With RPBE, we obtain for a (001)-oriented surface of tetragonal LaRuGa (P4/nmm) a non-dissociative N2 adsorption energy with the RPBE functional of -0.11 eV.